Ca3PbTi4O12 (Pm) | r2SCAN+SOC | hole-band spin splitting 0.00 meV | valence-band spin-splitting constant 0.06 eV Å | conduction band spin-splitting energy 0.00 meV
RbMoBr6 (rubidium molybdenum bromide) (C2/c) | r2SCAN+U+rVV10 | heat of formation -0.87 eV per atom
Co2Al2S5 (cobalt aluminum sulfide) (I-4) | r2SCAN+rVV10 | mean atomic volume 17.4 Å³/atom
intermetallic BaMgPt2Al (I-4m2) | r2SCAN | elastic stiffness constant C11 114 GPa | elastic stiffness constant C12 52.2 GPa | elastic stiffness constant C13 65.6 GPa | elastic stiffness constant C33 108 GPa | elastic stiffness constant C44 32.8 GPa | elastic stiffness constant C66 24.9 GPa
YAgO2 (yttrium silver oxide) (R-3m) | r2SCAN+SOC | r2SCAN gap with SOC 2.84 eV
AgCu3In4Te8 (silver copper indium telluride) (P1) | r2SCAN and r2SCAN+rVV10 | total (electronic + ionic) dielectric constant 13.7
TiSi2(001) (Fddd)/AlF3(0001) (R-3c) junction | r2SCAN+rVV10 (remark: this method failed a lab check: work of separation) | ideal work of separation 1.12 J m⁻²
Mg2WCo5B2 (magnesium tungsten cobalt boride) (P4/mbm) | r2SCAN | PDOS(E_F) of tungsten 5d orbitals per eV per atom of W 0.89 | PDOS(E_F) of cobalt 3d orbitals per eV per atom of Co 0.54 | PDOS(E_F) of boron 2p orbitals per eV per atom of B 0.21
SnTaO3 (C2) | HSE06+SOC | σ/τ (undoped, best-conducting axis, 300 K) 1.2 ×10¹⁸ per Ω m s | σ/τ (undoped, best-conducting axis, 600 K) 5.0 ×10¹⁸ per Ω m s | σ/τ (undoped, best-conducting axis, 900 K) 9.9 ×10¹⁸ per Ω m s | relaxation-time-normalized conductivity at room temperature (undoped, second-highest principal value) 0.83 ×10¹⁸ per Ω m s | relaxation-time-normalized conductivity at 600 K (undoped, second-highest principal value) 3.5 ×10¹⁸ per Ω m s | relaxation-time-normalized conductivity at 900 K (undoped, second-highest principal value) 7.3 ×10¹⁸ per Ω m s
Ba2CuSi3 (Fmmm) | SevenNet-0 (machine-learned potential) | modulus of rigidity (Hill average) 19.91 GPa | Hill-averaged Young's modulus 52.50 GPa | ν_VRH 0.318 | longitudinal wave velocity of the polycrystalline aggregate 4.030 km s⁻¹ | v_t (polycrystal) 2.081 km s⁻¹ | Debye temperature from elastic constants 235.9 K
lanthanum zirconate (Fd-3m), O vacancy, frac. coords [0.42, 0.12, 0.12], Wyckoff symbol 48f | r2SCAN with HSE06 band edges (remark: further charges may be stable) | charge-state transition level (+/2+) referenced to the VBM 3.69 eV | charge-state transition level (+/2+) under the CBM 1.91 eV | charge-state transition level (0/+) referenced to the VBM 4.28 eV | donor ionization energy (0/+) 1.33 eV | acceptor ionization energy (-/0) 4.53 eV | charge-state transition level (-/0) under the CBM 1.08 eV
SrSiN2 (P2_1/c), 600 K | r2SCAN | cutoff frequency for 50% of the phonon heat transport in 100 nm grains 151 1/cm | cutoff frequency for 90% of the phonon heat transport in 100 nm grains 719 1/cm